Crystal; Space group; Method; Result
antifluorite SnMg2; Fm-3m, #225; r2SCAN; "1D u_rms(Mg) at 298 K 0.112 angstrom; 1D u_rms(Sn) at 298 K 0.095 angstrom"
InSbSe2; R-3m, #166; r²SCAN+rVV10; "1D u_rms(In) at 298 K 0.130 angstrom; 1D u_rms(Sb) at 298 K 0.135 angstrom; 1D u_rms(Se) at 298 K 0.109 angstrom"
EuI2; Pnma, #62; r²SCAN+rVV10; "1D u_rms(Eu) at 298 K 0.136 angstrom; 1D u_rms(I) at 298 K 0.137 angstrom"
W2ScYN6; C2/c, #15; r2SCAN; "1D u_rms(Y) at 298 K 0.069 angstrom; 1D u_rms(Sc) at 298 K 0.072 angstrom; 1D u_rms(W) at 298 K 0.062 angstrom; 1D u_rms(N) at 298 K 0.086 angstrom"
WTi; Cmmm, #65; r2SCAN; "1D u_rms(Ti) at 298 K 0.076 angstrom; 1D u_rms(W) at 298 K 0.063 angstrom"
SrGe4O9; P321, #150; r2SCAN; "1D u_rms(Sr) at 298 K 0.122 angstrom; 1D u_rms(Ge) at 298 K 0.071 angstrom; 1D u_rms(O) at 298 K 0.092 angstrom"
CuLa2CsTeS3; Cmcm, #63; r²SCAN+rVV10; "1D u_rms(Cs) at 298 K 0.133 angstrom; 1D u_rms(La) at 298 K 0.090 angstrom; 1D u_rms(Cu) at 298 K 0.154 angstrom; 1D u_rms(Te) at 298 K 0.111 angstrom; 1D u_rms(S) at 298 K 0.099 angstrom"
NH4Be2BO3F2; R3, #146; r²SCAN+rVV10; "1D u_rms(N) at 298 K 0.132 angstrom; 1D u_rms(H) at 298 K 0.219 angstrom; 1D u_rms(Be) at 298 K 0.093 angstrom; 1D u_rms(B) at 298 K 0.084 angstrom; 1D u_rms(O) at 298 K 0.101 angstrom; 1D u_rms(F) at 298 K 0.131 angstrom"
Be2(AsO4)(OH)·2H2O; P21/c; r²SCAN+rVV10; "1D u_rms(Be) at 298 K 0.102 angstrom; 1D u_rms(H) at 298 K 0.171 angstrom; 1D u_rms(As) at 298 K 0.088 angstrom; 1D u_rms(O) at 298 K 0.121 angstrom"
CoMgO2; P2_1/m, #11; r²SCAN+U; "1D u_rms(Mg) at 298 K 0.066 angstrom; 1D u_rms(Co) at 298 K 0.063 angstrom; 1D u_rms(O) at 298 K 0.068 angstrom"
WVSe2S2; P-6m2, #187; r²SCAN+rVV10; "1D u_rms(V) at 298 K 0.080 angstrom; 1D u_rms(W) at 298 K 0.065 angstrom; 1D u_rms(Se) at 298 K 0.084 angstrom; 1D u_rms(S) at 298 K 0.076 angstrom"
anti-K2NiF4-type Ca4Sb2O; -; r²SCAN+rVV10; "1D u_rms(Ca) at 298 K 0.101 angstrom; 1D u_rms(Sb) at 298 K 0.090 angstrom; 1D u_rms(O) at 298 K 0.139 angstrom"
CoZn2O4; P4_122, #91; r²SCAN+U; "1D u_rms(Zn) at 298 K 0.075 angstrom; 1D u_rms(Co) at 298 K 0.055 angstrom; 1D u_rms(O) at 298 K 0.072 angstrom"
Bi2ZnF12; P-1; r²SCAN+rVV10; "1D u_rms(Bi) at 298 K 0.103 angstrom; 1D u_rms(Zn) at 298 K 0.111 angstrom; 1D u_rms(F) at 298 K 0.137 angstrom"
DyNaS2; R-3m, #166; r2SCAN; "1D u_rms(Na) at 298 K 0.130 angstrom; 1D u_rms(Dy) at 298 K 0.085 angstrom; 1D u_rms(S) at 298 K 0.089 angstrom"
NdRh4B4; P42/nmc; r2SCAN; "1D u_rms(Nd) at 298 K 0.066 angstrom; 1D u_rms(Rh) at 298 K 0.066 angstrom; 1D u_rms(B) at 298 K 0.081 angstrom"
Ge2SbSe3; P2_1/m, #11; r²SCAN+rVV10; "1D u_rms(Ge) at 298 K 0.143 angstrom; 1D u_rms(Sb) at 298 K 0.141 angstrom; 1D u_rms(Se) at 298 K 0.139 angstrom"
face-centered cubic Ir; -; r2SCAN; 1D u_rms(Ir) at 298 K 0.047 angstrom
SnScF7; P2_1/c, #14; r2SCAN; "1D u_rms(Sc) at 298 K 0.074 angstrom; 1D u_rms(Sn) at 298 K 0.069 angstrom; 1D u_rms(F) at 298 K 0.113 angstrom"
Co2MgSbO6; R3, #146; r²SCAN+U; "1D u_rms(Mg) at 298 K 0.070 angstrom; 1D u_rms(Co) at 298 K 0.061 angstrom; 1D u_rms(Sb) at 298 K 0.053 angstrom; 1D u_rms(O) at 298 K 0.069 angstrom"
Cu2BiLaO2S2; P4mm, #99; r2SCAN; "1D u_rms(La) at 298 K 0.078 angstrom; 1D u_rms(Bi) at 298 K 0.085 angstrom; 1D u_rms(Cu) at 298 K 0.164 angstrom; 1D u_rms(O) at 298 K 0.086 angstrom; 1D u_rms(S) at 298 K 0.098 angstrom"
MnSrTeO6; P312, #149; r²SCAN+U; "1D u_rms(Sr) at 298 K 0.086 angstrom; 1D u_rms(Mn) at 298 K 0.066 angstrom; 1D u_rms(Te) at 298 K 0.063 angstrom; 1D u_rms(O) at 298 K 0.086 angstrom"
TcRuLi4O6; C2, #5; r2SCAN; "1D u_rms(Li) at 298 K 0.126 angstrom; 1D u_rms(Ru) at 298 K 0.057 angstrom; 1D u_rms(Tc) at 298 K 0.058 angstrom; 1D u_rms(O) at 298 K 0.074 angstrom"
wolframite-type TaGaO4; P2/c, #13; r2SCAN; "1D u_rms(Ga) at 298 K 0.062 angstrom; 1D u_rms(Ta) at 298 K 0.055 angstrom; 1D u_rms(O) at 298 K 0.069 angstrom"